Cl4 I2 Pa1 Tl2 (C2/m) was studied in r²SCAN+rVV10, where its electron effective mass m* equals 20.00 m_e.

Within PBEsol, ZrOsIrAl (F-43m) (remark: doubtful) is found to have an electron effective mass m* of 0.34 m_e.

Within r2SCAN, ordered Cd0.5Hg0.5Se0.75S0.25 (C2) (remark: doubtful: the gap is so narrow that the bands may be inverted) is found to have an electron effective mass m* of 0.03 m_e.

Within r2SCAN, ordered BaAl0.5Ga1.5Te4 (P-42m) is found to have an electron effective mass m* of 0.28 m_e.

Within PBEsol, Ag2 Be1 O4 Ti1 (I-42m) is found to have an electron effective mass m* of 0.46 m_e.

Within r2SCAN, Al4 N3 P1 (I-42m) is found to have an electron effective mass m* of 0.28 m_e.

Cs3TlIn2Br6 (C2/m) was studied in r²SCAN+rVV10, where its electron effective mass m* equals 0.49 m_e.

CO2 (P42/mnm) (at 4 GPa) was studied in LDA, where its electron effective mass m* equals 1.10 m_e.

CsSrInBr6 (P312) was studied in r2SCAN, where its electron effective mass m* equals 0.81 m_e.

Within r2SCAN, F4 Ni1 Sr1 (Cmcm) (remark: doubtful) is found to have an electron effective mass m* of 1.80 m_e.

Au1 Cs1 Te1 (Pmma) was studied in r²SCAN+rVV10, where its electron effective mass m* equals 0.36 m_e.

Within r²SCAN+rVV10, Br1 Cl1 S2 Ta1 (P-1) is found to have an electron effective mass m* of 1.80 m_e.